| Crystal | Symmetry | System | Functional | Result |
|---|---|---|---|---|
| rhombohedral MnBr₂ | R3̄m | - | r²SCAN+U+rVV10 shifted to the HSE06 gap | refractive index perpendicular to the c axis at 589 nm 2.01; refractive index at 589 nm for light polarized along c 1.96 |
| trigonal AcUZrS₆ | P3̄1c | - | r²SCAN+rVV10 | nearest-neighbour Zr–S distance 2.56 Å; nearest-neighbour U–S distance 2.61 Å; nearest-neighbour Ac–S distance 2.99 Å |
| monoclinic Y₂Mg₃Ag₂ | C2/m | - | r2SCAN | DOS at the Fermi level 0.69 per eV per atom |
| hexagonal Zr₄AuGeC₂ | P6̄m2 | - | r2SCAN | average QTAIM charge of Zr 1.71 e; average QTAIM charge of Au -1.33 e; average QTAIM charge of Ge -1.18 e; average QTAIM charge of C -2.17 e |
| hexagonal Ir₃GaGe₂ | P6/mmm | - | PBEsol | calculated bandgap 0.00 eV |
| triclinic C₁₃H₉I₄N | P1̄ | - | r²SCAN+rVV10 | convex hull distance ΔE_hull 192 meV/atom; cohesive energy Ec 4.87 eV per atom; D_calc 2.90 g cm⁻³; formation energy with SOC 0.020 eV per atom |
| NpOI | P4/nmm | - | r²SCAN+rVV10 | convex hull distance ΔE_hull 0.0 meV/atom; cohesive energy Ec 5.77 eV per atom; D_calc 8.50 g cm⁻³; formation energy with SOC -2.622 eV per atom |
| hexagonal HfTiP₂ | P6₃mc | - | r2SCAN | single-crystal elastic constant C11 236 GPa; single-crystal elastic constant C12 88.4 GPa; single-crystal elastic constant C13 99.9 GPa; single-crystal elastic constant C33 270 GPa; single-crystal elastic constant C44 137 GPa |
| Hg2CdO2(SO4) | P-1 | holes | r²SCAN + SOC | S at carrier concentration 1e+18 cm⁻³ and T = 300 K 595 uV/K; S at carrier concentration 1e+19 cm⁻³ and T = 300 K 398 uV/K; S at carrier concentration 1e+20 cm⁻³ and T = 300 K 207 uV/K; S at carrier concentration 1e+21 cm⁻³ and T = 300 K 59 uV/K |
| Y2ZnTiO6 | R3 | - | r²SCAN shifted to the HSE06 gap | n(0) 2.05; optical dielectric constant 4.21; refractive index at 589 nm 2.10; long-wavelength birefringence 0.063; refractive-index anisotropy at 589 nm 0.067; Abbe number 34 |
| hexagonal Zr₅CSb₃ | P6₃/mcm | - | r2SCAN | nearest-neighbour Zr–C distance 2.36 Å; NN Zr–Zr separation 2.94 Å; nearest-neighbour Zr–Sb distance 2.95 Å |
| KCaBr3 | Pnma | (001) surface, ending in 2 Br over Br | r²SCAN+rVV10 | surface energy γ 0.36 J m⁻² |
| cubic MnFeRhSi | F4̄3m | - | r2SCAN | largest spin magnetic moment in an atom-centered sphere 3.37 μB |
| orthorhombic BaZnGa₂Sn | Imm2 | - | r2SCAN | modulus of rigidity (G) 28.1 GPa; Young's modulus of elasticity 71.2 GPa; transverse contraction ratio 0.27; D_calc 6.36 g cm⁻³; bulk modulus (K) 50.5 GPa; universal elastic anisotropy (AU) 0.38 |
| orthorhombic Sr₅Ag₂Ga₂ | Cmce | - | r2SCAN | Ag 4d electron count per atom (filled states) 9.9; occupied Ag 4d band center relative to the Fermi level -5.03 eV; Ga 4s electron count per atom (filled states) 1.5; occupied Ga 4s band center relative to the Fermi level -5.76 eV; Ga 4p electron count per atom (filled states) 3.1; occupied Ga 4p band center relative to the Fermi level -1.16 eV |
| monoclinic SnHPO₃ | Cc | electrons | r²SCAN + SOC | S at carrier concentration 1e+18 cm⁻³ and T = 300 K -654 uV/K; S at carrier concentration 1e+19 cm⁻³ and T = 300 K -456 uV/K; S at carrier concentration 1e+20 cm⁻³ and T = 300 K -266 uV/K; S at carrier concentration 1e+21 cm⁻³ and T = 300 K -110 uV/K |